{"formula": "B-Ta2O5", "sg": "C2/c", "case": "interstitial As, in the growth that favours it most", "xc": "r²SCAN with HSE06 band edges", "remark": "further charges may be stable", "formation energy with Fermi level in mid gap [eV]": 0.62}